formula & symmetry & system & functional & remark & result \\
\hline
Pnma TiSi(110) on a P4/nmm CaHCl(001) substrate & - & - & r²SCAN+rVV10 with HSE06 band edges & this method failed a lab check: a barrier's change between two metals on one substrate & electron Schottky barrier 1.48 eV; hole Schottky barrier 3.44 eV \\
tetragonal CaMg$_4$Si$_3$ & P4/mmm & - & r2SCAN & - & mean atomic volume 21 Å^3/atom \\
rhombohedral HfMg$_2$MnO$_6$ & R3 & T/K = 300 & r²SCAN+U & - & heat-carrier mean free path (median) 85 nm; median group speed of heat-conducting phonon modes 3.8 km s⁻¹; median lifetime of heat-carrying phonons 17 ps \\
NiCu3In2 & P-3m1 & - & HISS & - & mean atomic volume 14 Å^3/atom \\
tetragonal CuGa$_4$La$_2$Pd$_3$ & P$\bar{4}$m2 & - & r2SCAN & - & Cu quadrupolar coupling constant C$_Q$ (absolute value) 7.57 MHz; frequency of the uppermost Cu NQR line 3.79 MHz \\
HfZrO$_4$ (HZO) & I4$_1$md & (211) surface, top layer O, then Hf, O, O and Zr, from the bulk band edges & HSE06 & - & VBM depth below vacuum 7.6 eV \\
CaAu2Sn & P63/mmc & - & r2SCAN & - & unscreened Drude plasma energy 5.23 eV; lowest of the three principal unscreened plasma energies 4.20 eV; lowest plasmon energy 11.60 eV; −ε′/ε″ (633 nm) 1.1; solar absorptivity of the opaque material 31 %; light transmittance τ$_v$ of a 10 nm layer 43 % \\
FrRb3Na2Bi2 & P3m1 & - & r2SCAN & - & r2SCAN gap without SOC 0.29 eV \\